First-principles data

Calculations on Rb$_{3}$Co$_{2}$Br$_{8}$ (No. 166) with r2SCAN+U+rVV10 yield a Co 3d PDOS at E$_{F}$ (states/eV/Co atom) of 0.37 and a Br 4p PDOS at E$_{F}$ (states/eV/Br atom) of 0.84.